We ran r2SCAN meta-GGA on Sr2Pt8As [Amm2] and found that its unit cell volume (Z = 2) is 419.1 Å³.